| Compound | Space group | Case | Method | Remark | Result |
|---|---|---|---|---|---|
| Sr3AlAs3 | Cmce | Co(Al) defect, optimal growth conditions for forming the defect | r2SCAN+rVV10 with HSE06 band edges | - | E_f(q = +3, EF = E_VBM) 1.09 eV; E_f(q = +2, EF = E_VBM) 0.50 eV; E_f(q = +1, EF = E_VBM) 0.49 eV; E_f(q = 0, EF = E_VBM) 0.66 eV; E_f(q = -1, EF = E_VBM) 1.37 eV; E_f(q = -2, EF = E_VBM) 3.04 eV |
| In3AlO6 | R-3 | Si(Al) defect, 3a site at x = 0, y = 0, z = 0, growth conditions giving the lowest defect formation energy | r2SCAN with HSE06 band edges | further charges may be stable | E_f(q = +1, EF = E_VBM) -2.30 eV; E_f(q = 0, EF = E_VBM) 1.01 eV |